{"formula": "VAgCs2S4", "sg": "Fddd", "xc": "r²SCAN+rVV10", "vibrational entropy S_vib at T = 50 K [J/(mol K)]": 65.6, "vibrational entropy S_vib at T = 100 K [J/(mol K)]": 138.4, "vibrational entropy S_vib at T = 200 K [J/(mol K)]": 241.6, "vibrational entropy S_vib at T = 298 K [J/(mol K)]": 311.2, "vibrational entropy S_vib at T = 600 K [J/(mol K)]": 444.0, "vibrational entropy S_vib at T = 1000 K [J/(mol K)]": 544.0}